Calculated properties

Q: What does r²SCAN+U give for Ni$_{3}$OF$_{5}$ (P2/m, no. 10)?
A: The valence band edge splitting ΔE$_{v}$ between spin channels is 0.68 eV and the opposite-spin CBM relative to the overall CBM is 3.38 eV.